Experimental results

composition	unit cell volume (experimental) [Å³]
Cs2OsCl6 (cubic, Fm-3m, Z = 4)	1071